| crystal | symmetry | theory | result |
|---|---|---|---|
| Cs2O7Pu2 | C2/m | DFT-r2SCAN | Pu–O nearest-neighbor distance 1.81 Å; Cs–O nearest-neighbor distance 2.97 Å |
| stishovite (silica) | - | DFT-r2SCAN | Si–O nearest-neighbor distance 1.76 Å |
| Mg2Pd3Sc | Cmmm | DFT-r2SCAN | Mg–Pd nearest-neighbor distance 2.74 Å; Sc–Pd nearest-neighbor distance 2.76 Å |
| FeTaSe3 | P21/m | r²SCAN+rVV10 | Fe–Se nearest-neighbor distance 2.36 Å; Ta–Se nearest-neighbor distance 2.57 Å |